According to DFT-r2SCAN, rhombohedral BiScO3 in R-3 (temperature: 300 K) has a κ_L along a in a single 100 nm grain of 2.2 W/mK, a lattice thermal conductivity along the b axis within a single 100 nm grain of 2.2 W/mK and an intragrain lattice thermal conductivity along c for a grain size of 100 nm of 1.9 W/mK. At the DFT-r2SCAN level, triclinic ordered Hf0.875Zr0.125O2 in P1 (temperature: 300 K) shows a κ_L along a in a single 100 nm grain of 5.7 W/mK, a lattice thermal conductivity along the b axis within a single 100 nm grain of 5.6 W/mK and an intragrain lattice thermal conductivity along c for a grain size of 100 nm of 5.3 W/mK. According to DFT-r2SCAN, SrGa2S4 in Cccm (at 600 K) has a κ_L along a in a single 100 nm grain of 2.5 W/mK, a lattice thermal conductivity along the b axis within a single 100 nm grain of 1.0 W/mK and an intragrain lattice thermal conductivity along c for a grain size of 100 nm of 0.94 W/mK. According to r2SCAN+U, trigonal HfTaMoO6 in P-31c (temperature: 600 K) has a κ_L along a in a single 100 nm grain of 4.1 W/mK, a lattice thermal conductivity along the b axis within a single 100 nm grain of 4.1 W/mK and an intragrain lattice thermal conductivity along c for a grain size of 100 nm of 3.0 W/mK. At the r2SCAN+U level, MnO(SeO4) in C2/c (at 600 K) shows a κ_L along a in a single 100 nm grain of 2.6 W/mK, a lattice thermal conductivity along the b axis within a single 100 nm grain of 2.8 W/mK and an intragrain lattice thermal conductivity along c for a grain size of 100 nm of 4.5 W/mK. According to r2SCAN+U, triclinic CaMnP2O7 in P-1 (temperature: 600 K) has a κ_L along a in a single 100 nm grain of 1.5 W/mK, a lattice thermal conductivity along the b axis within a single 100 nm grain of 1.3 W/mK and an intragrain lattice thermal conductivity along c for a grain size of 100 nm of 1.6 W/mK. At the r2SCAN+U level, Cd2Mn3O8 in C2/m (at 600 K) shows a κ_L along a in a single 100 nm grain of 2.9 W/mK, a lattice thermal conductivity along the b axis within a single 100 nm grain of 3.8 W/mK and an intragrain lattice thermal conductivity along c for a grain size of 100 nm of 4.5 W/mK. According to r2SCAN+rVV10, monoclinic SiAs (temperature: 300 K) has a κ_L along a in a single 100 nm grain of 2.6 W/mK, a lattice thermal conductivity along the b axis within a single 100 nm grain of 23 W/mK and an intragrain lattice thermal conductivity along c for a grain size of 100 nm of 3.9 W/mK. At the DFT-r2SCAN level, delta-Y2Si2O7 in Pnma (temperature: 600 K) shows a κ_L along a in a single 100 nm grain of 2.2 W/mK, a lattice thermal conductivity along the b axis within a single 100 nm grain of 2.8 W/mK and an intragrain lattice thermal conductivity along c for a grain size of 100 nm of 2.5 W/mK. According to r2SCAN+U, tetragonal GaCrSbO6 in P4_2nm (temperature: 600 K) has a κ_L along a in a single 100 nm grain of 5.7 W/mK, a lattice thermal conductivity along the b axis within a single 100 nm grain of 5.7 W/mK and an intragrain lattice thermal conductivity along c for a grain size of 100 nm of 5.5 W/mK. According to r2SCAN+U, SrCrF4 in I4/mcm (at 300 K) has a κ_L along a in a single 100 nm grain of 2.7 W/mK, a lattice thermal conductivity along the b axis within a single 100 nm grain of 2.7 W/mK and an intragrain lattice thermal conductivity along c for a grain size of 100 nm of 3.0 W/mK. According to DFT-r2SCAN, BaAsF5 in P-1 (at 300 K) has a κ_L along a in a single 100 nm grain of 1.1 W/mK, a lattice thermal conductivity along the b axis within a single 100 nm grain of 0.95 W/mK and an intragrain lattice thermal conductivity along c for a grain size of 100 nm of 1.1 W/mK. At the DFT-r2SCAN level, titanite-type CaAlSiO4F (temperature: 600 K) shows a κ_L along a in a single 100 nm grain of 3.7 W/mK, a lattice thermal conductivity along the b axis within a single 100 nm grain of 3.7 W/mK and an intragrain lattice thermal conductivity along c for a grain size of 100 nm of 2.9 W/mK. At the DFT-r2SCAN level, triclinic GdMoO4Br in P-1 (temperature: 300 K) shows a κ_L along a in a single 100 nm grain of 0.97 W/mK, a lattice thermal conductivity along the b axis within a single 100 nm grain of 0.79 W/mK and an intragrain lattice thermal conductivity along c for a grain size of 100 nm of 0.88 W/mK. According to DFT-r2SCAN, orthorhombic Y3ONTe2 in Pnma (temperature: 300 K) has a κ_L along a in a single 100 nm grain of 0.98 W/mK, a lattice thermal conductivity along the b axis within a single 100 nm grain of 3.9 W/mK and an intragrain lattice thermal conductivity along c for a grain size of 100 nm of 1.3 W/mK. At the r2SCAN+rVV10 level, monoclinic Pb3Bi2S6 in C2/m (temperature: 300 K) shows a κ_L along a in a single 100 nm grain of 0.82 W/mK, a lattice thermal conductivity along the b axis within a single 100 nm grain of 1.3 W/mK and an intragrain lattice thermal conductivity along c for a grain size of 100 nm of 0.44 W/mK. At the DFT-r2SCAN level, La3PdO6 in R-3 (at 600 K) shows a κ_L along a in a single 100 nm grain of 2.2 W/mK, a lattice thermal conductivity along the b axis within a single 100 nm grain of 2.2 W/mK and an intragrain lattice thermal conductivity along c for a grain size of 100 nm of 1.7 W/mK. According to r2SCAN+rVV10, orthorhombic RbBaPS4 in Pnma (temperature: 300 K) has a κ_L along a in a single 100 nm grain of 0.33 W/mK, a lattice thermal conductivity along the b axis within a single 100 nm grain of 0.50 W/mK and an intragrain lattice thermal conductivity along c for a grain size of 100 nm of 0.36 W/mK. At the DFT-r2SCAN level, monoclinic Na2Si2O5 in P2_1/c (temperature: 300 K) shows a κ_L along a in a single 100 nm grain of 3.4 W/mK, a lattice thermal conductivity along the b axis within a single 100 nm grain of 3.9 W/mK and an intragrain lattice thermal conductivity along c for a grain size of 100 nm of 1.6 W/mK. According to r2SCAN+U, rhombohedral Ca3NiTiO6 in R-3c (temperature: 300 K) has a κ_L along a in a single 100 nm grain of 1.9 W/mK, a lattice thermal conductivity along the b axis within a single 100 nm grain of 1.9 W/mK and an intragrain lattice thermal conductivity along c for a grain size of 100 nm of 2.9 W/mK. At the DFT-r2SCAN level, tetragonal Na5Er4Si4O16F in I-4 (temperature: 300 K) shows a κ_L along a in a single 100 nm grain of 1.5 W/mK, a lattice thermal conductivity along the b axis within a single 100 nm grain of 1.5 W/mK and an intragrain lattice thermal conductivity along c for a grain size of 100 nm of 1.9 W/mK. At the r2SCAN+U level, paramontroseite VO2 in Pnma (at 300 K) shows a κ_L along a in a single 100 nm grain of 6.2 W/mK, a lattice thermal conductivity along the b axis within a single 100 nm grain of 13 W/mK and an intragrain lattice thermal conductivity along c for a grain size of 100 nm of 4.0 W/mK. According to DFT-r2SCAN, orthorhombic Y3CrS6 in Pnnm (temperature: 300 K) has a κ_L along a in a single 100 nm grain of 1.3 W/mK, a lattice thermal conductivity along the b axis within a single 100 nm grain of 1.5 W/mK and an intragrain lattice thermal conductivity along c for a grain size of 100 nm of 4.1 W/mK. According to r2SCAN+rVV10, monoclinic BaSr2CaTe4 in P2/m (temperature: 300 K) has a κ_L along a in a single 100 nm grain of 2.9 W/mK, a lattice thermal conductivity along the b axis within a single 100 nm grain of 3.2 W/mK and an intragrain lattice thermal conductivity along c for a grain size of 100 nm of 2.9 W/mK. At the r2SCAN+U level, trirutile CoSb2O6 (temperature: 600 K) shows a κ_L along a in a single 100 nm grain of 8.0 W/mK, a lattice thermal conductivity along the b axis within a single 100 nm grain of 8.0 W/mK and an intragrain lattice thermal conductivity along c for a grain size of 100 nm of 8.7 W/mK. At the DFT-r2SCAN level, monoclinic SrAgO2 in C2/m (temperature: 300 K) shows a κ_L along a in a single 100 nm grain of 4.8 W/mK, a lattice thermal conductivity along the b axis within a single 100 nm grain of 3.6 W/mK and an intragrain lattice thermal conductivity along c for a grain size of 100 nm of 3.7 W/mK. According to DFT-r2SCAN, monoclinic PbAs2O4 in P2_1/c (temperature: 300 K) has a κ_L along a in a single 100 nm grain of 0.89 W/mK, a lattice thermal conductivity along the b axis within a single 100 nm grain of 0.76 W/mK and an intragrain lattice thermal conductivity along c for a grain size of 100 nm of 0.91 W/mK. According to r2SCAN+rVV10, monoclinic ordered Zr0.5Ti0.5S3 in Pm (temperature: 600 K) has a κ_L along a in a single 100 nm grain of 2.5 W/mK, a lattice thermal conductivity along the b axis within a single 100 nm grain of 4.3 W/mK and an intragrain lattice thermal conductivity along c for a grain size of 100 nm of 0.51 W/mK. At the DFT-r2SCAN level, monoclinic CuMg2V2O8 in P2_1/c (temperature: 300 K) shows a κ_L along a in a single 100 nm grain of 4.2 W/mK, a lattice thermal conductivity along the b axis within a single 100 nm grain of 4.4 W/mK and an intragrain lattice thermal conductivity along c for a grain size of 100 nm of 4.1 W/mK. According to DFT-r2SCAN, monoclinic BiRuO4 in Pc (temperature: 300 K) has a κ_L along a in a single 100 nm grain of 1.3 W/mK, a lattice thermal conductivity along the b axis within a single 100 nm grain of 1.7 W/mK and an intragrain lattice thermal conductivity along c for a grain size of 100 nm of 2.8 W/mK. According to r2SCAN+U, tetragonal MnAs2O4 in P4_2/mbc (temperature: 600 K) has a κ_L along a in a single 100 nm grain of 1.4 W/mK, a lattice thermal conductivity along the b axis within a single 100 nm grain of 1.4 W/mK and an intragrain lattice thermal conductivity along c for a grain size of 100 nm of 2.6 W/mK. According to r2SCAN+U, monoclinic CaW2O6 in C2/m (temperature: 600 K) has a κ_L along a in a single 100 nm grain of 3.0 W/mK, a lattice thermal conductivity along the b axis within a single 100 nm grain of 3.2 W/mK and an intragrain lattice thermal conductivity along c for a grain size of 100 nm of 1.6 W/mK.